Computed values

* ZrSi2 [C2/c, monoclinic], Mo_Zr center, 1 in every 10 substituted: PBE substitutional energy 2.03 eV
* Cd3MgCl8 [R-3m, rhombohedral], ion: Mn2+: r²SCAN+U, scaled to measurement r2SCAN+U-derived photon energy of Mn(II) emission 1.89 eV